hafnium silicon selenide (HfSiSe) (space group P4/nmm, No. 129) / HSE06 with spin–orbit coupling / σ_a/τ (undoped, 300 K) 380 ×10¹⁸ per Ω m s / σ_a/τ (undoped, 600 K) 380 ×10¹⁸ per Ω m s / σ_a/τ (undoped, 900 K) 370 ×10¹⁸ per Ω m s / intrinsic c-axis conductivity normalised by the relaxation time τ at 600 K 32 ×10¹⁸ per Ω m s / intrinsic c-axis conductivity normalised by the relaxation time τ at 900 K 34 ×10¹⁸ per Ω m s
Ba3Co2RuO9 (space group Cm) / r²SCAN+U and HSE06 / frequency of the strongest IR mode 488 cm-1 / I_IR of the strongest band 2539 km/mol / IR intensity summed over all modes 12934 km/mol / wavenumber of the highest-lying longitudinal polar phonon 742 cm-1
Mg2CdS3 (space group Fdd2) / DFT-r2SCAN / binding energy E_b of the Frohlich hole polaron 95 meV / Fröhlich binding energy for electrons 38 meV
BaAu4Sb4 (space group P4_2/n, No. 86) / r²SCAN+rVV10 / free-carrier plasma frequency 3.21 eV / Fermi-surface rms average of v_F 5.58 ×10⁵ m/s / λ × ρ_0 30.4 ×10⁻¹⁶ Ω m² / min. plasma freq. 1.99 eV / Drude plasma energy (maximum over directions) 4.79 eV / electrical resistivity times electron mean free path (ρ·λ) for transport along the best axis 14.2 ×10⁻¹⁶ Ω m²
BaSrZnGa (space group R3m, No. 160) / r²SCAN+rVV10 / magnetic moment per atom 0.21 Bohr magnetons per atom
LaAuIn2 (space group I4/mmm, No. 139) / DFT-r2SCAN / elastic stiffness C11 92.1 GPa / elastic stiffness C12 46.3 GPa / elastic stiffness C13 49.4 GPa / elastic stiffness C33 89.9 GPa / elastic stiffness C44 22.1 GPa / elastic stiffness C66 24.8 GPa
Ti2ZrRuN4 (space group P-6m2, No. 187), under 3 GPa / OFR2 / density of states within about 0.2 eV of the Fermi energy 0.711 states/eV per atom
Ta3N5 (110) [Cmcm] on a ZrSiO4 (110) [I4_1/amd] substrate / r²SCAN+rVV10 / work of separation 1.13 J/m^2 / shortest film–substrate distance 2.08 angstrom / interfacial dipole energy -0.13 eV
Ca4RhGe (space group C2/c, No. 15) / DFT-r2SCAN / net magnetization 0.028 T / Fermi-level spin polarization -12 %
WRh3As5 (space group P-4c2, No. 116) / r²SCAN+rVV10 / heat of formation -0.24 eV atom⁻¹
scandium monoxide (ScO) (space group Fm-3m, No. 225) / linear response in PBEsol / electron-phonon coupling constant λ 1.03
RuRh5 (space group Cmmm, No. 65) / DFT-r2SCAN / free-carrier plasma frequency 7.64 eV / Fermi-surface rms average of v_F 5.36 ×10⁵ m/s / λ × ρ_0 4.82 ×10⁻¹⁶ Ω m² / min. plasma freq. 6.48 eV / Drude plasma energy (maximum over directions) 8.48 eV / electrical resistivity times electron mean free path (ρ·λ) for transport along the best axis 4.03 ×10⁻¹⁶ Ω m²
ordered Cs0.5Rb0.5H (space group P4/mmm, No. 123) / DFT-r2SCAN (remark: doubtful: it includes the strain energy of another functional's geometry) / heat of formation -0.23 eV atom⁻¹
double perovskite La2CoTiO6 / r²SCAN+U / distance to the convex hull 0.0 meV atom⁻¹ / theoretical density 6.45 g cm⁻³
CaAuRuSi2 (space group I-4m2, No. 119) / HISS / min. optical phonon freq. at Γ (imag. as negative) 124.1 cm-1
Co8Pd (110) surface (space group I4/mmm, No. 139), outermost layer 3 Co, subsurface 3 Co and, on the other side, outermost layer Co2Pd, subsurface 3 Co / DFT-r2SCAN / mean E_surf 2.17 J/m^2 / average isotropic surface stress (positive = tensile) 2.0 N/m